DFT results

compound & symmetry & method & remark & result \\
\hline
CoSn4 & Ccce, #68 & LDA & - & volume of the unit cell 422.4 Å³; number of atoms in the cell 20; volume per atom 21.12 Å³ \\
BaIn2Tl2 & I4/mmm, #139 & r²SCAN & - & volume of the unit cell 318.1 Å³; number of atoms in the cell 10 \\
Al2NiTa & I4/mmm, #139 & GGA-PBE & - & volume of the unit cell (8 atoms) 118.7 Å³ \\
Li2Zn3 & P-3m1, #164 & PET-MAD-S 1.6 (machine-learned potential) & - & volume of the unit cell (Z = 1) 78.56 Å³ \\
As2B3InN2 & Amm2, #38 & GFN1-xTB (tight binding) & doubtful: it relaxed to a cell whose proportions differ from the given one's by over 8% & volume of the unit cell (16 atoms) 227.0 Å³ \\
Ge3N4 & P31c & LDA & - & volume of the unit cell 345.4 Å³; number of atoms in the cell 28 \\
Ba4Cl3I3O & P63mc, #186 & r2SCAN+rVV10 & - & volume of the unit cell (22 atoms) 744.9 Å³ \\
rock salt CdO & - & LDA & - & volume of the unit cell 100.4 Å³; number of atoms in the cell 8; volume per atom 12.56 Å³ \\
VO & Pmmn & HSE & - & volume of the unit cell (Z = 2) 39.40 Å³ \\
ScInZnSe3 & Cmcm & r²SCAN & - & volume of the unit cell (Z = 4) 596.6 Å³ \\
MnFe6Co2 & C2/m & r²SCAN & - & volume of the unit cell (Z = 2) 211.0 Å³ \\
H3IS & P63mc, #186 & r2SCAN+D4 & - & volume of the unit cell (Z = 2) 200.8 Å³ \\
Ba9K5Na13O18 & P31m, #157 & r2SCAN+rVV10 & - & volume of the unit cell 806.0 Å³; number of formula units Z 1 \\
Al6AsGa2N4Sb3 & Cm, #8 & SevenNet-0 (machine-learned potential) & doubtful: it relaxed to a cell whose proportions differ from the given one's by over 8% & volume of the unit cell (Z = 2) 573.4 Å³ \\
BrClPt2Y4 & P4/mmm, #123 & GGA-PBEsol & - & volume of the unit cell 181.0 Å³; number of formula units Z 1; volume per atom 22.62 Å³ \\
Au4InSb2Sn & Fmmm, #69 & GGA-PBEsol & - & volume of the unit cell (Z = 4) 720.1 Å³; volume per atom 22.50 Å³ \\
GaMnPt & P63/mmc, #194 & LDA & - & volume of the unit cell 82.52 Å³; number of formula units Z 2 \\
Zr2GaSb3 & P-4m2 & HISS & - & volume of the unit cell 132.5 Å³; number of formula units Z 1; volume per atom 22.08 Å³ \\
MnSbO4 & I41md & r2SCAN+U & - & volume of the unit cell 263.0 Å³; number of formula units Z 4 \\
Ag4Se3 & I41/amd, #141 & HSE & - & volume of the unit cell 796.9 Å³; number of atoms in the cell 28 \\
In5Zr2 & P4/mbm, #127 & r²SCAN & - & volume of the unit cell (14 atoms) 332.1 Å³ \\
SrMgCl4 & R-3m & GGA-PBE & - & volume of the unit cell (hexagonal axes) 455.7 Å³; number of atoms in the cell 18; volume per atom 25.32 Å³ \\
xenotime O4PYb & - & GGA-PBE & - & volume of the unit cell 290.9 Å³; number of atoms in the cell 24 \\
KSSeY & R3m, #160 & PET-OMAD-S+D3(BJ) (machine-learned potential) & - & volume of the unit cell (hexagonal axes, 12 atoms) 303.6 Å³ \\